Crystal; Symmetry; Theory; Remark; Magnetic moment [μB/formula unit]
wurtzite GaAs; #186; DFT-r2SCAN; -; 0.00
EuSrTi2O6; #121; HSE12s; another spin order may be lower; 7.0
K4P2S6; #12; DFT-r2SCAN; -; 0.00
CdVO3; #63; SOGGA; other calculations of this phase find no net moment; 0.99
rock-salt CdS; Fm-3m; r2SCAN+rVV10; -; 0.00
CuPtF6; R-3; rVV10; another spin order may be lower; 1.00
HfIr3B; #221; DFT-PBE; -; 0.00
rock-salt CrN; Fm-3m; DFT-PBE; not the ground state; 2.46
Cu2In2SeS3; #5; r2SCAN+rVV10; -; 0.00
CaMn3TiO8; #8; DFT-r2SCAN; the magnetic order is undecided; 1.00
TiW; #123; DFT-r2SCAN; another spin order may be lower; 0.71
RbZnScTe3; #63; r2SCAN+rVV10; -; 0.00
CuIn3Sb2Te2; P-4m2; DFT-r2SCAN; -; 0.00
pyrite-type PdN2; -; DFT-r2SCAN; -; 0.00
Mn3NbFe2; #123; DFT (LDA); "doubtful: it relaxed to a cell whose proportions differ from the given one's by over 8%; another spin order may be lower"; 6.25
Tb3Al; #221; rSCAN; -; 19.77
NiSeO3; #62; DFT-PBEsol; not the ground state; 2.0
KRuF6; R-3; TASK; other calculations of this phase find no net moment; 3.00
Na3Tl3FeO4; #186; DFT-r2SCAN; -; 0.00
Cu3Ga2Sb3; P3; r2SCAN+rVV10; -; 0.00
Pt2TeSe4; C2/m; r2SCAN+rVV10; -; 0.00
Cs3Pa2Se5F2; I4/mmm; r2SCAN+rVV10; -; 0.00
Na5Fe3O8; #2; r2SCAN+U; -; 0.00
MgSn2As2; Cmc21; r2SCAN+rVV10; -; 0.00
PdNi3; #65; DFT-PBE; another spin order may be lower; 2.36
Sr4C26O3(CO3); #150; r2SCAN+rVV10; -; 0.00
Cr2O2(TeO3); P-1; DFT-r2SCAN; -; 0.00
GdH3; #194; LDA+U+SOC; other calculations of this phase find no net moment; 6.95
SrAsFeReO6; R3; MS2; another spin order may be lower; 2.0
Y4CoAu3Pb4; #215; DFT-r2SCAN; -; 1.63
FePdPt; C2/c; DFT-r2SCAN; -; 3.86
YOF; #70; DFT-PBEsol; -; 0.00